Computed values

compound & space group & method & result \\
\hline
RaSnCl$_{5}$F & Cm & r2SCAN & highest zone-centre vibration of the computed cell 493.5 cm⁻¹ \\
NiCuTe & F-43m & LDA & density of states within about 0.2 eV of the Fermi level 0.475 states/eV per atom; mean Fermi velocity 6.449 10⁵ m/s; shear modulus (Hill average) 22.63 GPa; Young's modulus (Hill average) 64.06 GPa; elastic constant C11 150.1 GPa; elastic constant C12 114.8 GPa \\